First-principles data

At the r²SCANh level, B1 SrO shows a total spin moment of 0.00 μB/formula unit.

At the DFT (r2SCAN) level, BaSn3 (I4/mmm) shows a magnetic moment per formula unit of 0.00 μB.

According to DFT (r2SCAN), V$_2$CrRu$_3$ (Cmmm, #65) has a net moment per formula unit of 3.7 μB.

According to r²SCAN+rVV10, Ag$_3$TeS (P$\bar{3}$, #147) has a magnetic moment of 0.00 μB/formula unit.

At the DFT (r2SCAN) level, Y3RhO (Cmcm) shows a net magnetic moment of 0.28 μB per formula unit.

At the r²SCAN+U level, SrBiFeTiO6 (P21) shows a total magnetic moment of 0.00 μB/formula unit.

At the DFT (r2SCAN) level, LaNi4Cu (Cmmm) shows a magnetic moment of 0.61 μB per formula unit.

According to DFT (r2SCAN), Ba$_2$NiTaO$_6$ (Fm$\bar{3}$m, #225) (remark: the magnetic order is undecided) has a total magnetic moment per formula unit of 1.0 μB.

At the DFT (r2SCAN) level, orthorhombic LaTiO$_3$ (Pnma, #62) shows a total magnetic moment of 0.00 μB per formula unit.

At the hybrid DFT (HSE06) level, BaSiP2 (I-42d) shows a magnetic moment of 0.00 μB per formula unit.

At the r²SCAN+D3 level, CuI (Fm$\bar{3}$m, #225) shows a total magnetization per formula unit of 0.00 Bohr magnetons.

According to hybrid DFT (HSE06), BaHoCuTe$_3$ (Cmcm, #63) (remark: 4f moments left out) has a magnetic moment of 0.00 μB per formula unit.

According to r²SCAN+D4, TiBr$_2$F$_2$ (I4/mmm, #139) has a magnetic moment per formula unit of 0.00 μB.

At the r²SCAN+U level, Cu3Mn3O8 (P4332) shows a net moment per formula unit of 8.00 μB.

At the DFT (r2SCAN) level, KCu$_2$Si$_2$ (I4/mmm, #139) shows a magnetic moment of 0.00 μB per formula unit.

At the r²SCAN+rVV10 level, ScInSn (Cmcm, #63) shows a magnetic moment per formula unit of 0.00 μB.